BaLa2Se4 in I-42d, No. 122; r²SCAN; refractive index for light polarized perpendicular to the c axis 2.742; n (E ∥ c) 2.702